Computed values

monoclinic Al2Ga2Mg in C2/c, No. 15
functional: DFT (r2SCAN)
optical absorption per unit volume of a small spherical particle in water between 400 and 700 nm: 3.5 μm²/μm³
optical absorption per unit volume of a small spherical particle in water between 700 and 1350 nm: 0.98 μm²/μm³

monoclinic SnAg3Sr2 in Cm, No. 8
functional: DFT (r2SCAN)
optical absorption per unit volume of a small spherical particle in water between 400 and 700 nm: 24 μm²/μm³
optical absorption per unit volume of a small spherical particle in water between 700 and 1350 nm: 5.3 μm²/μm³

hexagonal BeNiLa2I in P-6m2, No. 187
functional: r2SCAN+rVV10
optical absorption per unit volume of a small spherical particle in water between 400 and 700 nm: 22 μm²/μm³
optical absorption per unit volume of a small spherical particle in water between 700 and 1350 nm: 6.4 μm²/μm³

monoclinic TaTi5C3 in C2/m, No. 12
functional: DFT (r2SCAN)
optical absorption per unit volume of a small spherical particle in water between 400 and 700 nm: 14 μm²/μm³
optical absorption per unit volume of a small spherical particle in water between 700 and 1350 nm: 6.7 μm²/μm³

hexagonal Rh9Hf3Y3Si2 in P-62m, No. 189
functional: DFT (r2SCAN)
optical absorption per unit volume of a small spherical particle in water between 400 and 700 nm: 16 μm²/μm³
optical absorption per unit volume of a small spherical particle in water between 700 and 1350 nm: 4.8 μm²/μm³

tetragonal BiZn2Rh5La2 in P4/mbm, No. 127
functional: DFT (r2SCAN)
optical absorption per unit volume of a small spherical particle in water between 400 and 700 nm: 13 μm²/μm³
optical absorption per unit volume of a small spherical particle in water between 700 and 1350 nm: 5.5 μm²/μm³

monoclinic InCu2Ca8 in C2/m, No. 12
functional: DFT (r2SCAN)
optical absorption per unit volume of a small spherical particle in water between 400 and 700 nm: 47 μm²/μm³
optical absorption per unit volume of a small spherical particle in water between 700 and 1350 nm: 5.7 μm²/μm³

tetragonal RuMg8 in I4/mmm, No. 139
functional: DFT (r2SCAN)
optical absorption per unit volume of a small spherical particle in water between 400 and 700 nm: 10 μm²/μm³
optical absorption per unit volume of a small spherical particle in water between 700 and 1350 nm: 3.9 μm²/μm³